Simulation summary

compound & space group & system & functional & remark & highest power factor over relaxation time (300 K) [×10¹⁰ W/(m K² s)] & highest power factor over relaxation time (600 K) [×10¹⁰ W/(m K² s)] & highest power factor over relaxation time (900 K) [×10¹⁰ W/(m K² s)] \\
\hline
CaIn$_{4}$Rh & Pmma, No. 51 & holes & r2SCAN + SOC & The undoped crystal's own electrons and holes change the coefficient by 10 μV/K or more up to 10²¹ per cm³ at 300 K, up to 10²¹ at 600 K and up to 10²¹ at 900 K, and the second set's often at heavier doping and lower temperature too. Those values, of which some even have their sign reversed, hang on the overlap, and on giving electrons and holes the same relaxation time. HSE06 gives these bands no gap & 0.0029 & 0.048 & 0.17 \\
La4N2Se2S & C2/m & holes & HSE06 + SOC & - & 4.4 & 11 & 19 \\
Ca$_{3}$MoO$_{6}$ & P2$_{1}$/c, No. 14 & conduction electrons & HSE06 + SOC & - & 13 & 28 & 34 \\
monetite (CaHO$_{4}$P) & P1, No. 1 & conduction electrons & HSE06 + SOC & - & 3.0 & 8.3 & 15 \\